Calculations on thortveitite-type In2Ge2O7 (C2/m) with DFT-r2SCAN yield a unit cell volume (Z = 2) of 285.6 Å³. Calculations on antimony selenide iodide (Pnma) with BLYP (remark: it relaxed far from the starting structure) yield a unit cell volume (Z = 4) of 650.6 Å³. Calculations on AgHgBr3 (Cm) with r²SCAN+rVV10 yield a unit cell volume of 287.2 Å³ and a number of formula units Z of 2. With r²SCAN+rVV10, we obtain for LiAlPo2 (P-4m2) a unit cell volume (Z = 1) of 128.4 Å³. Calculations on Sc4AsTe3 (Cmmm) with DFT-r2SCAN yield a unit cell volume of 389.1 Å³ and a number of formula units Z of 2. Calculations on RbPbBi (P63mc) with DFT-HSE06 yield a unit cell volume (Z = 2) of 258.2 Å³. Calculations on dirubidium trisulfide (Cmc21) with PET-OMAD-S (machine-learned potential) yield a unit cell volume (20 atoms) of 584.1 Å³. With DFT-r2SCAN, we obtain for Co10GaB3 (Fm-3m) a unit cell volume of 1111 Å³, a number of formula units Z of 8 and a volume per atom of 9.920 Å³. With r²SCAN+rVV10, we obtain for CsRhTiO4 (Pmmn) a unit cell volume (28 atoms) of 429.8 Å³. With MACE-MPA-0 (machine-learned potential), we obtain for Pt5InP (P4/mmm) a unit cell volume (Z = 1) of 112.5 Å³. With DFT-PBEsol, we obtain for V4AgGaC2 (P-6m2) a unit cell volume (Z = 1) of 95.13 Å³. Calculations on BaLa3Ir (C2/m) with DFT-r2SCAN yield a unit cell volume of 811.8 Å³ and a number of atoms in the cell of 20. Calculations on Tb11Ni4In9 (Cmmm) with DFT-PBE yield a unit cell volume (48 atoms) of 1154 Å³. Calculations on Sm-type elemental lithium with MEAM (force field) yield a unit cell volume (hexagonal axes, 9 atoms) of 191.3 Å³. Calculations on WPt3 (P4/mmm) with BEEF-vdW yield a unit cell volume (4 atoms) of 63.37 Å³. Calculations on AuCr2CoO4 (C2/m) with MACE-MPA-0 (machine-learned potential) yield a unit cell volume (16 atoms) of 195.7 Å³. Calculations on Ni2FeO4 (Imma) with DFT-r2SCAN yield a unit cell volume of 280.0 Å³ and a number of atoms in the cell of 28. Calculations on Rb2TlScCl6 (P4/mmm) with rev-vdW-DF2 yield a unit cell volume of 328.7 Å³ and a number of atoms in the cell of 10. With DFT-r2SCAN, we obtain for ordered Mg0.5Cd0.5SiP2 (I-4) a unit cell volume (16 atoms) of 336.5 Å³. With DFT-r2SCAN, we obtain for Cu2HgSiTe2Se2 (C2) a unit cell volume of 402.2 Å³, a number of formula units Z of 2 and a volume per atom of 25.14 Å³. With DFT-HSE06, we obtain for ordered PbZr0.2Ti0.8O3 (Cmm2) a unit cell volume of 685.5 Å³ and a number of atoms in the cell of 50. Calculations on ordered Hg0.5Zn0.5S (Pna21) with SevenNet-0+D3(BJ) (machine-learned potential) yield a unit cell volume (16 atoms) of 361.0 Å³. Calculations on Ca4Ni4Ge3 (Cmcm) with DFT-r2SCAN yield a unit cell volume of 845.2 Å³ and a number of atoms in the cell of 44. Calculations on HfTi2B6 (P6/mmm) with MACE-MPA-0 (machine-learned potential) yield a unit cell volume of 81.70 Å³ and a number of atoms in the cell of 9.